Formula, Theory, Remark, Refractive index at 1550 nm
glassy Ge0.16Te0.38Se0.28S0.18, r2SCAN with HSE06's shift, a learned potential made the glass, 3.212
glassy Ge0.13Sb0.53Se0.34, r2SCAN with HSE06's shift, a learned potential made the glass, 4.976
amorphous As13Ge10Te77, r2SCAN with HSE06's shift, a learned potential made the glass, 4.579
glassy Ge0.15As0.22Te0.19Se0.44, r2SCAN with HSE06's shift, a learned potential made the glass, 2.965